First-principles data

Task: estimate the mBEEF result for SrWO4 (space group P2/c).
Answer: theoretical minimum direct energy gap 3.715 eV